r2SCAN+rVV10 with HSE06 band edges gives trigonal Tm$_{2}$O$_{2}$S (0001) covered by cubic Nb$_{3}$Sn (111) (remark: this method failed a lab check: a barrier's change between two metals on one substrate; 4f levels left out) an electron barrier of 1.47 eV and a hole barrier of 2.66 eV.

r2SCAN with HSE06 band edges predicts that the Al interstitial in anatase (TiO$_{2}$) (in the growth limit that most favours this defect) (remark: further charges may be stable) has a formation energy with Fermi level at valence band top (charge +3) of -10.00 eV, a formation energy with Fermi level at valence band top (charge +2) of -6.40 eV and a formation energy with Fermi level at valence band top (charge +1) of -2.78 eV.

r2SCAN+rVV10 predicts that the rubidium ytterbium cadmium arsenide Rb$_{2}$YbCdAs$_{2}$ (#115) has an energy above hull of 0.0 meV/atom, a cohesive energy of 2.74 eV/atom, a density of 5.49 g/cm³ and a formation energy with spin-orbit coupling of -0.847 eV/atom.

PET-OMat-S (machine-learned potential) gives Gd$_{2}$Mn$_{2}$Si$_{5}$Ge (#38) a bulk modulus of 107 GPa.